First-principles data

Formula & Space group & System & Method & Result \\
\hline
La2RhIn8 & P4/mmm & neutral In vacancy, site 2e at 0 0.5 0.5, In-rich & r²SCAN & defect formation energy without geometry optimisation 1.13 eV; ΔM$_{tot}$ 0.0 μ_B \\
RuBrCl$_5$ & C2/c, #15 & - & r2SCAN+rVV10 & absolute value of the nuclear quadrupole coupling constant of bromine 918 MHz; maximum bromine nuclear quadrupole resonance (NQR) frequency 459 MHz \\